DFT results

At the r2SCAN+rVV10 level, C20H24N2 (space group P-1) shows a unit-cell volume of 401.6 Å³ and a number of atoms in the cell of 46. At the HSE06+D3 level, W15Te6Se14S10 (space group P-6) shows a unit-cell volume (45 atoms) of 883.3 Å³. At the DFT (PBEsol) level, Ba2BiTaO6 (space group R-3) shows a unit-cell volume (hexagonal axes, Z = 3) of 465.8 Å³ and a volume per atom of 15.53 Å³. According to PET-OMAD-S (machine-learned potential), ZrGe (space group Cmcm) has a unit-cell volume of 146.6 Å³ and a number of atoms in the cell of 8. According to r2SCAN+rVV10, Pb6SeS5 (space group C2/m) has a unit-cell volume of 640.1 Å³ and a number of atoms in the cell of 24. According to HSE06+D3(BJ), Hg4BrCl5I2 (space group Fmm2) (remark: doubtful: it relaxed to a cell whose proportions differ from the given one's by over 8%) has a unit-cell volume of 1474 Å³ and a number of atoms in the cell of 48. At the DFT (PBEsol) level, Sn2PbSiO8 (space group Imm2) shows a unit-cell volume (Z = 2) of 276.0 Å³. At the r2SCAN+D4 level, monoclinic LuOF shows a unit-cell volume of 158.8 Å³ and a number of atoms in the cell of 12. According to optB88-vdW, hcp La (space group P63/mmc) has a unit-cell volume of 73.22 Å³ and a number of atoms in the cell of 2. According to HSE06 hybrid DFT, W2CrFe (space group Fm-3m) has a unit-cell volume of 222.4 Å³ and a number of atoms in the cell of 16. At the DFT-LDA level, Sr2In6Ga (space group P-3m1) shows a unit-cell volume (9 atoms) of 230.3 Å³. According to r2SCAN meta-GGA, SnGeSe2 (space group R-3m) has a unit-cell volume (hexagonal axes) of 295.7 Å³ and a number of atoms in the cell of 12. At the r2SCAN meta-GGA level, NaIr2GaAs (space group P4/nmm) shows a unit-cell volume of 173.2 Å³ and a number of formula units Z of 2. At the r2SCAN meta-GGA level, RuCu3Ni2 (space group P3m1) shows a unit-cell volume of 70.36 Å³ and a number of atoms in the cell of 6. At the PET-OMAD-S (machine-learned potential) level, Ta2Re5 (space group C2/m) shows a unit-cell volume (Z = 2) of 215.3 Å³. According to SevenNet-0 (machine-learned potential), B1 AgCl has a unit-cell volume (8 atoms) of 177.2 Å³ and a volume per atom of 22.15 Å³. According to r2SCAN+D3(BJ), B2NP (space group Amm2) has a unit-cell volume of 300.6 Å³ and a number of formula units Z of 6. At the HSE06 hybrid DFT level, NbPd2 (space group Immm) shows a unit-cell volume of 92.67 Å³ and a number of atoms in the cell of 6. According to DFT (PBEsol), Mo3Sb7 (space group Im-3m) has a unit-cell volume (40 atoms) of 867.7 Å³. According to r2SCAN+rVV10, beta-Si3N4 has a unit-cell volume of 145.2 Å³ and a number of formula units Z of 2. At the r2SCAN meta-GGA level, Sr3Pd3CdAs4 (space group Pmmm) shows a unit-cell volume of 246.2 Å³, a number of formula units Z of 1 and a volume per atom of 22.38 Å³. According to r2SCAN meta-GGA, LaSc3Fe (space group Pm-3m) has a unit-cell volume (5 atoms) of 123.7 Å³. According to PET-OMAD-S+D3(BJ) (machine-learned potential), alpha-HScO2 (space group Pnma) has a unit-cell volume of 150.7 Å³ and a number of formula units Z of 4. At the r2SCAN+SOC level, ScAu4Sn (space group F-43m) shows a unit-cell volume (24 atoms) of 472.7 Å³. At the r2SCAN meta-GGA level, CsCl-type PdLi (space group Pm-3m) shows a unit-cell volume (2 atoms) of 26.17 Å³ and a volume per atom of 13.09 Å³. According to PET-MAD (a learned potential that was trained on r2SCAN), at its own relaxed structure and not DFT's, orpiment (As2S3) (space group P21/c) has a unit-cell volume (Z = 4) of 522.4 Å³ and a volume per atom of 26.12 Å³. According to r2SCAN meta-GGA, Y3NiGa3Sn2 (space group P-62m) has a unit-cell volume of 194.1 Å³ and a number of atoms in the cell of 9. According to EAM (force field), TiWCuNi (space group F-43m) has a unit-cell volume (Z = 4) of 225.2 Å³. According to r2SCAN meta-GGA, TaZnAl (space group P4122) has a unit-cell volume (12 atoms) of 179.2 Å³. According to DFT (PBEsol), Y3LuO (space group Pm-3m) has a unit-cell volume (5 atoms) of 113.5 Å³ and a volume per atom of 22.70 Å³. At the DFT (PBEsol) level, GaB3As4 (space group P3m1) shows a unit-cell volume (Z = 1) of 124.2 Å³. According to r2SCAN meta-GGA, K2TeBrCl5 (space group I4mm) has a unit-cell volume (18 atoms) of 544.5 Å³.